CoNiRh [Imm2] / DFT-r2SCAN / mean Bader effective charge Q_B of Co: 0.31 e / mean Bader effective charge Q_B of Ni: 0.05 e / mean Bader effective charge Q_B of Rh: -0.36 e
Mn2Al3 [I4/mmm] / DFT-r2SCAN / mean Bader effective charge Q_B of Mn: -0.52 e / mean Bader effective charge Q_B of Al: 0.35 e
Co2WAl [P4/mmm] / DFT-r2SCAN / mean Bader effective charge Q_B of Co: -1.17 e / mean Bader effective charge Q_B of W: 0.44 e / mean Bader effective charge Q_B of Al: 1.90 e
MnAu2Zn3 [Cmmm] / DFT-r2SCAN / mean Bader effective charge Q_B of Mn: 0.74 e / mean Bader effective charge Q_B of Au: -0.83 e / mean Bader effective charge Q_B of Zn: 0.30 e
RbAg2Cd2Cl7 [I4/mmm] / r²SCAN+rVV10 / mean Bader effective charge Q_B of Rb: 0.90 e / mean Bader effective charge Q_B of Ag: 0.61 e / mean Bader effective charge Q_B of Cd: 1.24 e / mean Bader effective charge Q_B of Cl: -0.66 e
C7H3AsF8N4S3 [P-1] / r²SCAN+rVV10 / mean Bader effective charge Q_B of C: 0.36 e / mean Bader effective charge Q_B of H: 0.11 e / mean Bader effective charge Q_B of As: 3.26 e / mean Bader effective charge Q_B of N: -1.52 e / mean Bader effective charge Q_B of S: 1.86 e / mean Bader effective charge Q_B of F: -0.70 e
CrNiPd2 [P4/mmm] / DFT-r2SCAN / mean Bader effective charge Q_B of Cr: 0.97 e / mean Bader effective charge Q_B of Ni: 0.04 e / mean Bader effective charge Q_B of Pd: -0.51 e
Lu2Ni17 [P63/mmc] / DFT-r2SCAN / mean Bader effective charge Q_B of Lu: 1.72 e / mean Bader effective charge Q_B of Ni: -0.20 e
Sr3RhGa3 [C2/m] / DFT-r2SCAN / mean Bader effective charge Q_B of Sr: 1.28 e / mean Bader effective charge Q_B of Rh: -1.19 e / mean Bader effective charge Q_B of Ga: -0.89 e
Ca2AgAu [P21/m] / DFT-r2SCAN / mean Bader effective charge Q_B of Ca: 1.38 e / mean Bader effective charge Q_B of Ag: -1.14 e / mean Bader effective charge Q_B of Au: -1.61 e
Cs2AuTaSe4 [Fddd] / r²SCAN+rVV10 / mean Bader effective charge Q_B of Cs: 0.82 e / mean Bader effective charge Q_B of Au: -0.16 e / mean Bader effective charge Q_B of Ta: 1.79 e / mean Bader effective charge Q_B of Se: -0.82 e
Ti3Ru2Zn [P4/mmm] / DFT-r2SCAN / mean Bader effective charge Q_B of Ti: 1.36 e / mean Bader effective charge Q_B of Ru: -1.55 e / mean Bader effective charge Q_B of Zn: -0.98 e
WTeO6 [R-3] / DFT-r2SCAN / mean Bader effective charge Q_B of W: 3.25 e / mean Bader effective charge Q_B of Te: 3.63 e / mean Bader effective charge Q_B of O: -1.15 e
Cu4Zr7S16 [R3m] / DFT-r2SCAN / mean Bader effective charge Q_B of Cu: 0.60 e / mean Bader effective charge Q_B of Zr: 2.17 e / mean Bader effective charge Q_B of S: -1.10 e
YAgZnGa2 [I-4m2] / DFT-r2SCAN / mean Bader effective charge Q_B of Y: 1.69 e / mean Bader effective charge Q_B of Ag: -0.61 e / mean Bader effective charge Q_B of Zn: -0.07 e / mean Bader effective charge Q_B of Ga: -0.50 e
Sc2Rh3Pd3 [Pmmm] / DFT-r2SCAN / mean Bader effective charge Q_B of Sc: 1.63 e / mean Bader effective charge Q_B of Rh: -0.54 e / mean Bader effective charge Q_B of Pd: -0.54 e
TiCoCuZn [F-43m] / DFT-r2SCAN / mean Bader effective charge Q_B of Ti: 1.35 e / mean Bader effective charge Q_B of Co: -0.59 e / mean Bader effective charge Q_B of Cu: -0.65 e / mean Bader effective charge Q_B of Zn: -0.11 e
NaLi2AlF6 [R3] / DFT-r2SCAN / mean Bader effective charge Q_B of Na: 0.90 e / mean Bader effective charge Q_B of Li: 0.92 e / mean Bader effective charge Q_B of Al: 2.64 e / mean Bader effective charge Q_B of F: -0.90 e
RaCuAmO2(BO3) [P4bm] / r²SCAN+U / mean Bader effective charge Q_B of Ra: 1.63 e / mean Bader effective charge Q_B of Cu: 1.09 e / mean Bader effective charge Q_B of Am: 2.14 e / mean Bader effective charge Q_B of B: 2.40 e / mean Bader effective charge Q_B of O: -1.45 e
Ca2Pt4Ga3Si [P-4m2] / DFT-r2SCAN / mean Bader effective charge Q_B of Ca: 1.46 e / mean Bader effective charge Q_B of Pt: -1.31 e / mean Bader effective charge Q_B of Ga: 0.52 e / mean Bader effective charge Q_B of Si: 0.77 e
C14H12CdO7 [Ima2] / r²SCAN+rVV10 / mean Bader effective charge Q_B of Cd: 1.39 e / mean Bader effective charge Q_B of H: 0.27 e / mean Bader effective charge Q_B of C: 0.29 e / mean Bader effective charge Q_B of O: -1.24 e
SrPa2S6 [P-31m] / r²SCAN+rVV10 / mean Bader effective charge Q_B of Sr: 1.61 e / mean Bader effective charge Q_B of Pa: 2.37 e / mean Bader effective charge Q_B of S: -1.06 e
LaRh [P63/mmc] / DFT-r2SCAN / mean Bader effective charge Q_B of La: 1.31 e / mean Bader effective charge Q_B of Rh: -1.31 e
Ti5MoNi4 [P4/mmm] / DFT-r2SCAN / mean Bader effective charge Q_B of Ti: 1.26 e / mean Bader effective charge Q_B of Mo: -1.15 e / mean Bader effective charge Q_B of Ni: -1.29 e
TiMoGe [Pmmn] / DFT-r2SCAN / mean Bader effective charge Q_B of Ti: 1.27 e / mean Bader effective charge Q_B of Mo: 0.01 e / mean Bader effective charge Q_B of Ge: -1.28 e
Y4CP [C2/c] / r²SCAN+rVV10 / mean Bader effective charge Q_B of Y: 1.14 e / mean Bader effective charge Q_B of C: -2.43 e / mean Bader effective charge Q_B of P: -2.14 e
HfNiPdPt [Pmmm] / DFT-r2SCAN / mean Bader effective charge Q_B of Hf: 1.85 e / mean Bader effective charge Q_B of Ni: -0.18 e / mean Bader effective charge Q_B of Pd: -0.59 e / mean Bader effective charge Q_B of Pt: -1.09 e
YPtIn2 [Cmcm] / DFT-r2SCAN / mean Bader effective charge Q_B of Y: 1.70 e / mean Bader effective charge Q_B of Pt: -1.73 e / mean Bader effective charge Q_B of In: 0.02 e
Ta5Al4 [P63/mcm] / DFT-r2SCAN / mean Bader effective charge Q_B of Ta: -0.04 e / mean Bader effective charge Q_B of Al: 0.05 e
Li3PaPu2S6 [C2/m] / DFT-r2SCAN / mean Bader effective charge Q_B of Li: 0.91 e / mean Bader effective charge Q_B of Pa: 2.16 e / mean Bader effective charge Q_B of Pu: 1.67 e / mean Bader effective charge Q_B of S: -1.37 e
LaMnGe3 [Cmmm] / DFT-r2SCAN / mean Bader effective charge Q_B of La: 1.49 e / mean Bader effective charge Q_B of Mn: 0.33 e / mean Bader effective charge Q_B of Ge: -0.61 e
MgPt4CuAl2 [R-3m] / DFT-r2SCAN / mean Bader effective charge Q_B of Mg: 1.64 e / mean Bader effective charge Q_B of Pt: -1.57 e / mean Bader effective charge Q_B of Cu: 0.35 e / mean Bader effective charge Q_B of Al: 2.14 e